First-principles data

| crystal | space group | system | functional | remark | result |
|---|---|---|---|---|---|
| InGaTeO6 | P-31c | p-type carriers | r2SCAN with spin–orbit coupling | The holes are so heavy that they may hop rather than move in bands, which the calculation assumes | thermoelectric power at 900 K and a carrier density of 1e+18 cm⁻³ 922 uV/K; thermoelectric power at 900 K and a carrier density of 1e+19 cm⁻³ 724 uV/K; thermoelectric power at 900 K and a carrier density of 1e+20 cm⁻³ 526 uV/K; thermoelectric power at 900 K and a carrier density of 1e+21 cm⁻³ 327 uV/K |
| WCoB | Pnma | CB electrons | HSE06 with spin–orbit coupling | - | thermoelectric power at 900 K and a carrier density of 1e+18 cm⁻³ -8 uV/K; thermoelectric power at 900 K and a carrier density of 1e+19 cm⁻³ -8 uV/K; thermoelectric power at 900 K and a carrier density of 1e+20 cm⁻³ -9 uV/K; thermoelectric power at 900 K and a carrier density of 1e+21 cm⁻³ -16 uV/K |
| La3SnO6 | Cmc2_1 | CB electrons | HSE06 with spin–orbit coupling | - | thermoelectric power at 900 K and a carrier density of 1e+18 cm⁻³ 2 uV/K; thermoelectric power at 900 K and a carrier density of 1e+19 cm⁻³ 1 uV/K; thermoelectric power at 900 K and a carrier density of 1e+20 cm⁻³ 0 uV/K; thermoelectric power at 900 K and a carrier density of 1e+21 cm⁻³ 6 uV/K |
| wurtzite InAs | P63mc | electrons | HSE06 with spin–orbit coupling | - | thermoelectric power at 900 K and a carrier density of 1e+18 cm⁻³ -190 uV/K; thermoelectric power at 900 K and a carrier density of 1e+19 cm⁻³ -97 uV/K |